Simulation summary

formula & space group & case & functional & remark & result \\
\hline
BaSrRu2O6 & Imm2 & - & PBEsol & - & density of states within about 0.2 eV of the Fermi level 0.512 states/eV per atom; spin polarisation near the Fermi level -8.32 %; largest spin moment on one atom 1.141 μB \\
HfFeIrZn & F-43m & - & r2SCAN+rVV10 & doubtful: the run may have ended in a false, metastable or unconverged electronic or spin state & density of states within about 0.2 eV of the Fermi level 1.276 states/eV per atom; mean Fermi velocity 2.281 10⁵ m/s; spin polarisation near the Fermi level -63.77 %; largest spin moment on one atom 2.456 μB \\
Cr2FeAl & Pmmm & (001) biaxial strain, ε∥ = +2.4%, ε⊥ = 0 & PBEsol & doubtful & density of states within about 0.2 eV of the Fermi level 0.876 states/eV per atom; mean Fermi velocity 2.182 10⁵ m/s; spin polarisation near the Fermi level -73.52 %; largest spin moment on one atom 1.549 μB; energy relative to the unstrained cell 17.99 meV/atom; mean in-plane stress, positive in tension 9.895 GPa \\
Nb6AgPd3 & Amm2 & - & vdW-DF2 & - & density of states within about 0.2 eV of the Fermi level 0.772 states/eV per atom \\